triclinic KGaSi7Te12 (P1, no. 1), temperature: 300, mass of: K, mass: 133.0
functional: Boltzmann equation in r2SCAN, with K's mass set to 133
share of the lattice thermal conductivity that is tunnelling between modes at 300 K by the Boltzmann equation in r2SCAN, with one element's mass changed: 33.46 %
share of the heat-carrying phonons' scattering that is by four-phonon collisions at 300 K by the Boltzmann equation in r2SCAN, with one element's mass changed: 24.3 %
free path beyond which half of the heat is carried at 300 K by the Boltzmann equation in r2SCAN, with one element's mass changed: 14.9 nm
lattice thermal conductivity along a at 300 K by the Boltzmann equation in r2SCAN, with one element's mass changed: 0.24 W/(m K)
lattice thermal conductivity along b at 300 K by the Boltzmann equation in r2SCAN, with one element's mass changed: 0.26 W/(m K)
lattice thermal conductivity along c at 300 K by the Boltzmann equation in r2SCAN, with one element's mass changed: 0.23 W/(m K)

orthorhombic Cs2ZnTe2 (Ibam, no. 72), temperature: 300, mass of: Cs, mass: 300.0
functional: Boltzmann equation in r2SCAN, with Cs's mass set to 300
share of the lattice thermal conductivity that is tunnelling between modes at 300 K by the Boltzmann equation in r2SCAN, with one element's mass changed: 7.24 %
share of the heat-carrying phonons' scattering that is by four-phonon collisions at 300 K by the Boltzmann equation in r2SCAN, with one element's mass changed: 10.8 %
free path beyond which half of the heat is carried at 300 K by the Boltzmann equation in r2SCAN, with one element's mass changed: 32.1 nm
lattice thermal conductivity along a at 300 K by the Boltzmann equation in r2SCAN, with one element's mass changed: 0.51 W/(m K)
lattice thermal conductivity along b at 300 K by the Boltzmann equation in r2SCAN, with one element's mass changed: 0.33 W/(m K)
lattice thermal conductivity along c at 300 K by the Boltzmann equation in r2SCAN, with one element's mass changed: 1.17 W/(m K)

zincblende MgSe, temperature: 300, mass of: Mg, mass: 65.4
functional: Boltzmann equation in r2SCAN, with Mg's mass set to 65.4
share of the lattice thermal conductivity that is tunnelling between modes at 300 K by the Boltzmann equation in r2SCAN, with one element's mass changed: 0.82 %
share of the heat-carrying phonons' scattering that is by four-phonon collisions at 300 K by the Boltzmann equation in r2SCAN, with one element's mass changed: 13.5 %
free path beyond which half of the heat is carried at 300 K by the Boltzmann equation in r2SCAN, with one element's mass changed: 59.1 nm
lattice thermal conductivity along a at 300 K by the Boltzmann equation in r2SCAN, with one element's mass changed: 17.87 W/(m K)
lattice thermal conductivity along b at 300 K by the Boltzmann equation in r2SCAN, with one element's mass changed: 17.87 W/(m K)
lattice thermal conductivity along c at 300 K by the Boltzmann equation in r2SCAN, with one element's mass changed: 17.87 W/(m K)